- Ba2TiAs2 [Ibam]: r2SCAN+rVV10 electrons per atom (filled shells, Ba 5p) 6.0, band centre from the Fermi level (filled shells, Ba 5p) -14.51 eV, electrons per atom (filled shells, Ti 3d) 3.0, band centre from the Fermi level (filled shells, Ti 3d) -2.02 eV, electrons per atom (filled shells, As 4s) 1.7, band centre from the Fermi level (filled shells, As 4s) -10.95 eV
- Ba6Ag2As [P2_1/c]: r2SCAN formation energy -0.4 eV per atom
- Mg3BN3 [P63/mmc], +0.75% biaxial strain in the (0001) plane: HSE06 lowest optical phonon at the zone centre (negative if imaginary) 54.59 cm⁻¹
- Sr4Al5 [P6_3/mmc]: r2SCAN interband ε2 (3 eV) 12, interband ε2 (5 eV) 4.2
- ScAu8Ga2 [P-1]: r2SCAN quadrupole coupling size (Ga) 18.5 MHz, highest NQR line (Ga) 9.60 MHz
- CaCo2AsP [I4mm]: r2SCAN absorption of a small sphere in water (400 to 700 nm) 21 μm²/μm³, absorption of a small sphere in water (700 to 1350 nm) 7.4 μm²/μm³
- La2Mn2Se5 [Ima2]: HSE06 calculated band gap 1.5 eV
- ScIrAl [P-62m]: r2SCAN interband ε2 (3 eV) 18, interband ε2 (5 eV) 8.1
- copper monoselenide (CuSe) [F-43m]: r2SCAN interband ε2 (3 eV) 1.6, interband ε2 (5 eV) 1.6
- a-ITO (Sn:In = 58:42): r2SCAN (remark: a learned potential made the glass) static dielectric constant 14.3
- ErLuV2O8 [I-4]: PET-OMat-S (machine-learned potential) shear modulus (Hill average) 60.12 GPa, Young's modulus (Hill average) 158.9 GPa, elastic constant C11 258.1 GPa, elastic constant C12 116.0 GPa, elastic constant C13 97.95 GPa, elastic constant C33 209.7 GPa
- CdRhF6 [R-3], on the lattice of HgRhF6: PET-OMat-S (machine-learned potential) (remark: without LO-TO splitting) highest zone-center phonon 565 cm⁻¹
- L12 MnNi3 [Pm-3m], N(i): r2SCAN binding energy of one added N atom -0.36 eV, volume that one added N atom takes up 6.4 Å³, change of the cell's net moment with one N atom added 0.66 μB
- KNaMo2O4 [P6_3/mmc]: r2SCAN+U volume 13 Å³ per atom
- Sc3Ni2Si3 [Cmcm], V(Si)^{×}, 8f position, fractional coordinates 0, 0.12, 0.04, silicon-rich environment: r2SCAN formation energy 2.9 eV
- Zn2TeS [Pna2_1]: r2SCAN+rVV10 density 5.15 g/cm³, energy above competing phases 36 meV/atom, cohesive energy 2.95 eV/atom